[r2SCAN] orthorhombic PdIr2S4 [#62], 193Ir Mössbauer parameters: average Mössbauer isomer shift (IS) referenced to iridium metal = -0.53 mm/s
[r2SCAN] orthorhombic Mg5Ir6Sn [#65], 193Ir Mössbauer parameters: average Mössbauer isomer shift (IS) referenced to iridium metal = -0.56 mm/s
[r2SCAN] La2Ir3PtP4 [P-4m2], 193Ir Mössbauer spectrum: average Mössbauer isomer shift (IS) referenced to iridium metal = -0.03 mm/s
[r2SCAN] orthorhombic Ca2Ir3Sn5 [#36], 193Ir Mössbauer parameters: average Mössbauer isomer shift (IS) referenced to iridium metal = -0.01 mm/s